First-principles data

According to r2SCAN, Zn₄Ag in Immm, orthorhombic has an average Ag Bader charge of -0.33 e and an average Zn Bader charge of 0.08 e. According to r2SCAN, Sc₃Se₃S in I4₁32, cubic has an average Sc Bader charge of 1.74 e, an average Se Bader charge of -1.23 e and an average S Bader charge of -1.52 e. At the r2SCAN level, ZrCrSi in P4/nmm shows an average Zr Bader charge of 1.37 e, an average Cr Bader charge of 0.36 e and an average Si Bader charge of -1.73 e. At the r2SCAN level, InZnCe in P6₃/mmc, hexagonal shows an average Ce Bader charge of 1.32 e, an average Zn Bader charge of -0.49 e and an average In Bader charge of -0.83 e. At the r2SCAN level, Sr2Zn5Sn in Cmcm shows an average Sr Bader charge of 1.34 e, an average Zn Bader charge of -0.32 e and an average Sn Bader charge of -1.08 e. According to r2SCAN, Pa₂AsN₂ in P-3m1, trigonal has an average Pa Bader charge of 2.30 e, an average As Bader charge of -1.38 e and an average N Bader charge of -1.60 e. At the r2SCAN level, Ga₂Zn₄La₃ in C2/m, monoclinic shows an average La Bader charge of 1.41 e, an average Zn Bader charge of -0.57 e and an average Ga Bader charge of -0.97 e. According to r2SCAN, Al₃RuY₃ in C2/m, monoclinic has an average Y Bader charge of 1.51 e, an average Ru Bader charge of -3.15 e and an average Al Bader charge of -0.46 e. According to r2SCAN+rVV10, Y₂LiKTe₄ in Cmcm, orthorhombic has an average K Bader charge of 0.81 e, an average Li Bader charge of 0.86 e, an average Y Bader charge of 1.88 e and an average Te Bader charge of -1.36 e. At the r2SCAN+rVV10 level, Hg₂AgRbBr₆ in C2/c, monoclinic shows an average Rb Bader charge of 0.84 e, an average Ag Bader charge of 0.50 e, an average Hg Bader charge of 0.72 e and an average Br Bader charge of -0.46 e. According to r2SCAN, GaIrCa in Imma, orthorhombic has an average Ca Bader charge of 1.33 e, an average Ir Bader charge of -1.32 e and an average Ga Bader charge of -0.01 e. At the r2SCAN level, rhombohedral cesium lead fluoride shows an average Cs Bader charge of 0.91 e, an average Pb Bader charge of 1.56 e and an average F Bader charge of -0.82 e.